Calculated properties

cubic InHfCu$_2$ (space group Fm$\bar{3}$m, cubic) by r²SCAN -> reflectance (450 nm) 41 %, reflectance (550 nm) 45 %, reflectance (633 nm) 54 %, reflectance (650 nm) 54 %
hexagonal RuFe$_3$Sc$_2$ (space group P6$_3$/mmc, hexagonal) by r²SCAN -> reflectance (450 nm) 50 %, reflectance (550 nm) 53 %, reflectance (633 nm) 57 %, reflectance (650 nm) 59 %
orthorhombic Sc$_2$BiTeO$_8$ (space group Cmmm, orthorhombic) by r²SCAN -> reflectance (450 nm) 18 %, reflectance (550 nm) 13 %, reflectance (633 nm) 13 %, reflectance (650 nm) 15 %
orthorhombic CuPd$_4$Mo (space group Pmmm, orthorhombic) by r²SCAN -> reflectance (450 nm) 70 %, reflectance (550 nm) 69 %, reflectance (633 nm) 67 %, reflectance (650 nm) 66 %
YPt2ZnAl (space group I-4m2) by r²SCAN -> reflectance (450 nm) 38 %, reflectance (550 nm) 61 %, reflectance (633 nm) 71 %, reflectance (650 nm) 70 %
Zr5Si (space group Cmmm) by r²SCAN -> reflectance (450 nm) 52 %, reflectance (550 nm) 57 %, reflectance (633 nm) 59 %, reflectance (650 nm) 59 %
hexagonal Ir$_3$MgB (space group P$\bar{6}$2m, hexagonal) by r²SCAN -> reflectance (450 nm) 58 %, reflectance (550 nm) 58 %, reflectance (633 nm) 54 %, reflectance (650 nm) 54 %
monoclinic IrYO$_5$ (space group C2/c, monoclinic) by r²SCAN -> reflectance (450 nm) 22 %, reflectance (550 nm) 35 %, reflectance (633 nm) 36 %, reflectance (650 nm) 37 %
tetragonal Sn$_2$Au (space group I4/mcm, tetragonal) by r²SCAN -> reflectance (450 nm) 79 %, reflectance (550 nm) 77 %, reflectance (633 nm) 77 %, reflectance (650 nm) 77 %
hexagonal Al$_3$CoHf$_2$ (space group P6$_3$/mmc, hexagonal) by r²SCAN -> reflectance (450 nm) 50 %, reflectance (550 nm) 54 %, reflectance (633 nm) 51 %, reflectance (650 nm) 51 %
monoclinic ZnIr$_2$Ni (space group Cm, monoclinic) by r²SCAN -> reflectance (450 nm) 60 %, reflectance (550 nm) 65 %, reflectance (633 nm) 65 %, reflectance (650 nm) 65 %
tetragonal Al$_4$Zn$_5$ (space group I4/mmm, tetragonal) by r²SCAN -> reflectance (450 nm) 86 %, reflectance (550 nm) 76 %, reflectance (633 nm) 71 %, reflectance (650 nm) 71 %